Calculated properties

Formula, Space group, System, Method, Result
ZnCoP2O7, P21/c, -, r2SCAN+U, formation energy -2.21 eV/atom
EuAu₂Ge₂, #139, -, DFT-r2SCAN, nearest neighbours (Ge–Ge) 2.46 Å; nearest neighbours (Au–Ge) 2.62 Å; nearest neighbours (Eu–Ge) 3.40 Å
Cs₃NbO₈, #121, at the lattice parameters of Rb₃NbO₈, DFT-PBEsol, electron effective mass 1.72 m_e
Tl3AgU2Se6, C2/m, -, r2SCAN+rVV10, magnetisation 0.14 T; spin polarisation at Fermi level 100 %
CaLa2Ir, R-3m, "(11-20) surface, 6.2 Å film", DFT-r2SCAN, work function 2.78 eV
LBO (LBO), #33, -, DFT-r2SCAN, electron effective mass 0.91 m_e
KLaCl₄, #123, at the lattice parameters of KLaBr₄, DFT-HSE06, computed band gap 5.13 eV
CsSrBiO3, P213, -, DFT-r2SCAN, bulk modulus 31 GPa